First-principles data

DD-RSH-CAM run on Sr3Te2S in I4/mmm, no. 139, missing S atom (remark: further charges may be stable) finished: transition level above valence band (+2/+1) = 1.66 eV, transition level below conduction band (+2/+1) = 1.37 eV, transition level above valence band (+1/0) = 2.53 eV, transition level below conduction band (+1/0) = 0.50 eV
r2SCAN with HSE06 band edges run on Ba3Ca2Si2N6 in C2/c, Si vacancy finished: transition level above valence band (+4/+2) = 0.01 eV, transition level below conduction band (+4/+2) = 2.62 eV, transition level above valence band (+2/+1) = 1.52 eV, transition level below conduction band (+2/+1) = 1.11 eV, transition level above valence band (-1/-2) = 2.13 eV, transition level below conduction band (-1/-2) = 0.50 eV
r2SCAN with HSE06 band edges run on hexagonal WSi2 in P6222, B on Si's site finished: transition level above valence band (0/-1) = 0.00 eV, transition level below conduction band (0/-1) = 0.44 eV
hybrid DFT (HSE06) run on α-Al2O3 in R-3c, Cl on O's site next to a vacancy of Al (remark: Cl_O–v_Al can rearrange into a lower defect) finished: transition level above valence band (+1/0) = 1.31 eV, transition level below conduction band (+1/0) = 6.79 eV, transition level above valence band (0/-1) = 1.71 eV, transition level below conduction band (0/-1) = 6.40 eV, transition level above valence band (-1/-2) = 2.06 eV, transition level below conduction band (-1/-2) = 6.04 eV
hybrid DFT (HSE06) run on ScAlN2 in Pmc21, no. 26, N interstitial finished: transition level above valence band (-1/-3) = 3.69 eV, transition level below conduction band (-1/-3) = 0.53 eV
hybrid DFT (HSE06) run on double perovskite Ca2MgWO6, N replacing O, at (0.26, 0.72, 0.45) on a 4e lattice site (remark: further charges may be stable) finished: transition level above valence band (+3/+2) = 1.31 eV, transition level below conduction band (+3/+2) = 3.54 eV, transition level above valence band (+2/-1) = 2.01 eV, transition level below conduction band (+2/-1) = 2.84 eV
r2SCAN with HSE06 band edges run on anatase TiO2, Sr replacing Ti (remark: further charges may be stable) finished: transition level above valence band (0/-2) = 1.50 eV, transition level below conduction band (0/-2) = 2.14 eV
hybrid DFT (HSE06) run on Sr2GaAlSe5 in Cmc21, no. 36, interstitial H finished: transition level above valence band (+1/-1) = 1.49 eV, transition level below conduction band (+1/-1) = 0.78 eV
r2SCAN with HSE06 band edges run on Pb2ZrTiO6 in P4mm, no. 99, Al replacing Zr finished: transition level above valence band (0/-1) = 0.32 eV, transition level below conduction band (0/-1) = 3.16 eV
r2SCAN+rVV10 with HSE06 band edges run on SrSn2Cl6·5H2O in C2/c, no. 15, missing O atom, at (0, 0.22, 0.25) on a 4e lattice site (remark: further charges may be stable) finished: transition level above valence band (+2/0) = 1.13 eV, transition level below conduction band (+2/0) = 3.69 eV
r2SCAN+rVV10 with HSE06 band edges run on Tl2SiS3 in P-1, S on Si's site finished: transition level above valence band (-1/-2) = 1.54 eV, transition level below conduction band (-1/-2) = 1.10 eV, transition level above valence band (-2/-4) = 1.88 eV, transition level below conduction band (-2/-4) = 0.76 eV
hybrid DFT (HSE06) run on Ba4RhSbO8 in Cmmm, O vacancy, site 4j at 0 0.35 0.5 (remark: further charges may be stable) finished: transition level above valence band (+2/+1) = 0.05 eV, transition level below conduction band (+2/+1) = 1.80 eV, transition level above valence band (+1/0) = 0.19 eV, transition level below conduction band (+1/0) = 1.65 eV
hybrid DFT (HSE06) run on Ba2MgSi2O7 in P-421m, no. 113, Al replacing Mg finished: transition level above valence band (+1/0) = 5.89 eV, transition level below conduction band (+1/0) = 0.38 eV, transition level above valence band (0/-1) = 5.96 eV, transition level below conduction band (0/-1) = 0.31 eV
hybrid DFT (HSE06) run on C6H6AgNO3S in P21/c, no. 14, missing H atom, at (0.13, -0.01, 0.61) on a 4e lattice site (remark: further charges may be stable) finished: transition level above valence band (0/-1) = 1.96 eV, transition level below conduction band (0/-1) = 2.26 eV
DD-RSH-CAM run on ilmenite-type ZnGeO3 in R-3, no. 148, Li replacing Zn finished: transition level above valence band (+1/0) = 1.51 eV, transition level below conduction band (+1/0) = 4.33 eV, transition level above valence band (0/-1) = 1.85 eV, transition level below conduction band (0/-1) = 3.98 eV
DD-RSH-CAM run on dmitryivanovite (CaAl2O4), Si replacing Al, at (0.23, 0.06, 0.37) on a 4e lattice site finished: transition level above valence band (+1/-1) = 7.98 eV, transition level below conduction band (+1/-1) = 0.56 eV
hybrid DFT (HSE06) run on Tb3WO6(BO3) in P63, no. 173, Be replacing B (remark: 4f levels left out) finished: transition level above valence band (+1/0) = 0.86 eV, transition level below conduction band (+1/0) = 4.00 eV, transition level above valence band (0/-1) = 0.86 eV, transition level below conduction band (0/-1) = 4.00 eV
r2SCAN with HSE06 band edges run on CaSc2S4 in Pnma, S vacancy, site 4c at 0.47 0.25 0.28 (remark: further charges may be stable) finished: transition level above valence band (+2/+1) = 2.17 eV, transition level below conduction band (+2/+1) = 0.10 eV
r2SCAN with HSE06 band edges run on GaAl3As4 in P-43m, Mg on Al's site finished: transition level above valence band (0/-1) = 0.07 eV, transition level below conduction band (0/-1) = 1.82 eV
DFT (r2SCAN) run on wurtzite AlN in P63mc, Be on Al's site next to Sc on Al's site finished: transition level above valence band (+1/0) = -0.30 eV, transition level above valence band (0/-1) = 0.50 eV
DD-RSH-CAM run on Cd2(SO4)(OH)2 in C2/c, Cl on O's site, site 8f at 0.18 0.13 0.8 finished: transition level above valence band (+1/-1) = 5.64 eV, transition level below conduction band (+1/-1) = 1.28 eV
hybrid DFT (HSE06) run on Ga3AlN4 in P-43m, no. 215, O replacing N finished: transition level above valence band (+1/0) = 3.59 eV, transition level below conduction band (+1/0) = 0.04 eV
DD-RSH-CAM run on LiCl·H2O in Cmcm, no. 63, N replacing O (remark: further charges may be stable) finished: transition level above valence band (+3/+1) = 1.74 eV, transition level below conduction band (+3/+1) = 7.50 eV, transition level above valence band (+1/0) = 3.67 eV, transition level below conduction band (+1/0) = 5.58 eV, transition level above valence band (0/-1) = 4.90 eV, transition level below conduction band (0/-1) = 4.34 eV
DFT (r2SCAN) run on amorphous LaAlO3, holes trapped by the film itself, mean over sites (remark: the same calculation in HSE06 failed its lab check; a learned potential made the glass) finished: transition level above valence band (+2/+1) = 0.56 eV, transition level above valence band (+1/0) = 0.20 eV, transition level above valence band (+2/0) = 0.38 eV